1. ordered PbZr0.5Ti0.5O3 [R3m], niobium dopant on a zirconium site: HSE06 transition level ε(0/+1) measured from the VBM 3.28 eV, transition level ε(0/+1) measured down from the CBM 0.62 eV, transition level ε(-1/0) measured from the VBM 3.48 eV, transition level ε(-1/0) measured down from the CBM 0.42 eV
2. Sr2MnSb2 [Pnma], (101) surface, ending in 2 Sr over 2 Mn, 2 Sr, Sb, 2 Sb, 2 Sr, 2 Sb, Sr2Sb2, SrSb2 and MnSb3: r2SCAN+rVV10 displacement of surface strontium atoms away from the middle of the slab -0.44 Å
3. Au3CuGa2 [Pmmn], (001) surface, 10.8 Å film: r2SCAN workfunction 4.51 eV
4. ZrSnS4 [Pmn2_1], isolated sheet, 1L: r2SCAN+SOC calculated band gap 0.63 eV
5. NbMnRh14 [P4/mmm]: r2SCAN NN Mn–Rh separation 2.70 Å, NN Nb–Rh separation 2.70 Å, shortest Rh–Rh bond length 2.70 Å
6. Fe5Ir [Cmmm]: r2SCAN bulk resistivity times mean free path along the axis where the product is largest 16.7 ×10⁻¹⁶ Ω m², current spin polarisation P 38 %
7. amorphous Zr53Y25Al22 alloy: r2SCAN (remark: a learned potential made the glass) density 5.290 g/cm^3, average number of nearest neighbors per atom 12.0, bond length averaged over all bonds 3.225 Å, formation energy -0.0785 eV atom⁻¹
8. borane trimethylamine complex [P2_1/c]: r2SCAN+rVV10 convex hull distance ΔE_hull 174 meV per atom, cohesive energy per atom 3.88 eV atom⁻¹, density 0.90 g/cm^3
9. Li3Ni5O10 [P1]: r2SCAN+U incompressibility 110 GPa
10. GaWMoO6 [Pc]: r2SCAN+U stiffness coefficient c46 2.4 GPa
11. Rb2HgV2O7 [R-3m]: r2SCAN formation enthalpy -2.13 eV atom⁻¹
12. Pt2CuAg [R-3m]: r2SCAN real part of the dielectric function at 633 nm -9.8, imaginary part of the dielectric constant at a wavelength of 633 nm 16
13. C8H16Ba2O14 [P-1]: r2SCAN+rVV10 number of electrons in occupied 5p states per Ba atom 6.0, occupied Ba 5p band centre relative to the VBM -10.06 eV, number of electrons in occupied 1s states per H atom 0.4, occupied H 1s band centre relative to the VBM -6.14 eV, number of electrons in occupied 2p states per C atom 2.2, occupied C 2p band centre relative to the VBM -4.75 eV
14. Dy3Si3O10F [P2_1/c]: r2SCAN electron band mass 0.53 m0
15. TaW2Ti4Cu2 [C2/m]: PBEsol (remark: without LO-TO splitting) highest optical phonon frequency at Γ 291 cm⁻¹
16. Cs3MnCl5 [I4/mcm]: r2SCAN with spin–orbit coupling magnetocrystalline anisotropy constant 0.0055 MJ/m³, magnetocrystalline anisotropy energy 0.010 meV per magnetic atom
17. LaPd7Si2 [P2_1/m], non-spin-polarized: r2SCAN density 9.26 g/cm^3, cohesive energy per atom 4.84 eV atom⁻¹, Fermi-level density of states 0.451 per eV per atom
18. Fm-3m Na2S(110) on Pm-3m SrTiO3(100), fit 4: r2SCAN+rVV10 with HSE06 band edges valence band offset (film relative to the substrate) 1.10 eV, conduction band offset (film relative to the substrate) 1.35 eV
19. Nb4NiAs [P4/mcc]: r2SCAN colour parameter L* 81, a* coordinate in CIELAB color space -1, color parameter b* 3, CIELAB chroma 4
20. Sc3Mn2Si3 [Cmcm]: r2SCAN formation enthalpy -0.72 eV atom⁻¹
21. tetragonal Sr2ZnMoO6, (100)-oriented surface, outermost layer O, subsurface O, from the bulk band edges: r2SCAN surface ionization energy 6.38 eV
22. C36H30I2P2Pd [P-1]: r2SCAN+rVV10 shifted to the HSE06 gap E_onset (direct absorption, α = 1/μm) 3.19 eV, calculated optical absorption onset relative to Eg 0.29 eV, E_onset (direct absorption, α = 10/μm) 3.72 eV, linear absorption coefficient (direct transitions, 589 nm) 0.00 per μm, η_max of an ideal 0.5 μm thick solar cell (direct transitions only) 2.5 %
23. ScGaBr4 [C2/m]: r2SCAN+rVV10 conduction-band effective mass along b 0.60 m0
24. C11H8Cl2N2OZn [C2/c], free carriers (electrons): r2SCAN with spin–orbit coupling (remark: The electrons are so heavy that they may hop rather than move in bands, which the calculation assumes) thermoelectric power (TEP) at 300 K with doping of 1e+18 per cubic centimetre -660 μV K⁻¹, thermoelectric power (TEP) at 300 K with doping of 1e+19 per cubic centimetre -461 μV K⁻¹, thermoelectric power (TEP) at 300 K with doping of 1e+20 per cubic centimetre -265 μV K⁻¹
25. Ir2CuInB [P4/mmm]: r2SCAN λ at the reflectance dip 440 nm, R at the reflectance dip 38 %
26. NaLaP4O12 [P2_1/c]: r2SCAN spacing of the two lowest CBs 0.00 eV, hole mass 10 m0, m*_DOS,h 12 m0, 300 K effective density of valence-band states NV 1e+21 per cm³, VB1–VB2 splitting 0.00 eV
27. stannite-type Cu2CdGeTe4, uniaxially strained by +2% along [001]: r2SCAN average Poisson strain -0.716 %
28. Hf2ZnIn [I4/mmm]: r2SCAN DOS(EF) (with SOC) 0.68 per eV per atom
29. HfGeSe [P4/nmm]: r2SCAN ρ(300 K) 20.0 μΩ·cm
30. SrAu4Sn [F-43m]: r2SCAN G-modulus 23.5 GPa, Young's modulus of elasticity 65.0 GPa, Poisson's ratio (μ) 0.38, density 12.8 g/cm^3, bulk modulus (K) 92.9 GPa, universal anisotropy index A^U 0.39
31. Fr3LuF6 [I4/m]: r2SCAN+D3(BJ) (remark: doubtful: it includes the strain energy of another functional's geometry) formation enthalpy -3.53 eV atom⁻¹
32. Sb3AuO6 [P2/m]: PBEsol density 7.388 g/cm^3, mean nearest-neighbor separation 2.090 Å, unit cell dimension a 4.003 Å, lattice parameter b 5.486 Å, c-axis lattice parameter 6.821 Å, cell angle beta (conventional cell) 98.93 deg